Crystal & Symmetry & Method & Result \\
\hline
Cd4 Mg1 S1 Te4 & R3m & PET-MAD-S 1.6+D3(BJ) (machine-learned potential) & cell volume (hexagonal axes) 965.1 Å³; number of formula units Z 3 \\
O6 Sr2 Ta1 Ti1 & P4/mmm & MACE-MPA-0 (machine-learned potential) & unit cell volume (Z = 1) 129.4 Å³ \\
Cu3 Mo1 Ti4 & P4/mmm & PBEsol & cell volume (8 atoms) 115.1 Å³ \\
Ba1 Li2 O2 & I4/mcm & r²SCAN & unit cell volume (Z = 4) 278.8 Å³; volume per atom 13.94 Å³ \\
CaMgSe2 & Cmcm & HSE06 & unit cell volume (Z = 4) 408.3 Å³ \\
Cu3 Ga4 Mn9 & P4/mmm & r²SCAN & cell volume 224.3 Å³; number of formula units Z 1; volume per atom 14.02 Å³ \\
K6 O5 Pb2 & P-1 & r²SCAN & cell volume (26 atoms) 591.8 Å³ \\
Gd2 Mo4 O15 & P-1 & r2SCAN+U & volume of the conventional unit cell (Z = 3) 958.9 Å³ \\
Cd1 O6 Sn2 Sr1 & R3 & vdW-DF2 & cell volume V (hexagonal axes, Z = 3) 454.5 Å³ \\
C1 N3 Nb2 Zr2 & P4mm & HSEsol & volume of the conventional unit cell (8 atoms) 89.48 Å³; volume per atom 11.18 Å³ \\
B1 Ni1 Si2 Ti5 & Amm2 & PBEsol & unit cell volume 242.7 Å³; number of atoms in the cell 18 \\
Br5 Cs3 Mn1 & P6_3/mcm & r2SCAN+rVV10 & unit cell volume 642.4 Å³; number of formula units Z 2 \\
Hf8 Mn1 Te6 & Pmmn & r2SCAN+rVV10 & unit cell volume 743.1 Å³; number of atoms in the cell 30 \\
Ru3 Ta2 Y1 & P4/mmm & r²SCAN & unit-cell volume (6 atoms) 103.4 Å³ \\
Br2 Cl1 Sc1 & C2/m & PET-MAD-S 1.6+D3(BJ) (machine-learned potential) & unit-cell volume 471.4 Å³; number of formula units Z 4; volume per atom 29.46 Å³ \\
chalcopyrite CuAlSe2 & I-42d & HSE06+D3 & conventional cell volume (16 atoms) 335.7 Å³ \\
S3 Se1 Sn1 W1 & P3m1 & PBE+D3(BJ) & unit cell volume (Z = 1) 120.8 Å³; volume per atom 20.14 Å³ \\
Cd1 Se1 Te1 Zn1 & Pmm2 & PBE+D4 & cell volume (12 atoms) 344.6 Å³ \\
Sr(OCN)2 & Fdd2 & r2SCAN+rVV10 & cell volume V 805.3 Å³; number of atoms in the cell 56; volume per atom 14.38 Å³ \\
Ir3 Mn1 & Pm-3m & r²SCAN & cell volume V (4 atoms) 55.72 Å³ \\
N8 Sc5 Y3 & P4mm & PET-MAD-S 1.6 (machine-learned potential) & volume of the conventional unit cell (Z = 1) 202.8 Å³ \\
Mg1 O5 Ti2 & Cmc2_1 & AM05 & unit-cell volume (Z = 4) 366.4 Å³ \\
B1 Pt1 & P6_3/mmc & r²SCAN & unit cell volume 44.00 Å³; number of atoms in the cell 4; volume per atom 11.00 Å³ \\
Al4 As2 Bi1 Sb1 & R3m & r2SCAN+D4 & unit cell volume (hexagonal axes) 633.3 Å³; number of formula units Z 3; volume per atom 26.39 Å³ \\
α-NbO2 & I4_1/a & vdW-DF3-opt2 & cell volume V 1132 Å³; number of formula units Z 32; volume per atom 11.79 Å³ \\
Pt8 Ta1 & I4/mmm & PBEsol & cell volume V (18 atoms) 273.0 Å³ \\
Mn1 Pb1 Sn1 Zr6 & P-6 & HSE06 & volume of the unit cell 195.1 Å³; number of atoms in the cell 9 \\
Cu3 Pt1 Sc4 & P4/mmm & r²SCAN & conventional cell volume 137.0 Å³; number of formula units Z 1; volume per atom 17.13 Å³ \\
F1 Li1 & - & PBEsol, at 300 K with vibrations, on the crystal relaxed again in that & cell volume V (Z = 4) 67.36 Å³ \\
As1 Cl1 Hg3 S4 & P6_3mc & PBE & unit-cell volume (Z = 2) 493.9 Å³ \\
B2 O6 V1 W1 & R-3 & r2SCAN+U & cell volume (hexagonal axes) 288.3 Å³; number of atoms in the cell 30 \\
Al2 In1 N3 & Cc & PBEsol & unit cell volume (24 atoms) 286.0 Å³ \\